Computed values

## strained GaSb with ε = −1.7%
GGA-PBEsol results
energy relative to the phase-separated binaries: 0.0 meV/atom

## 20 µm of 2H-BAs, doped to 3.7e15 cm⁻³
GGA-PBEsol results
energy relative to the phase-separated binaries: 5.1 meV/atom

## strained GaIn3As3P with ε = +2%
GGA-PBEsol results
energy relative to the phase-separated binaries: 33.9 meV/atom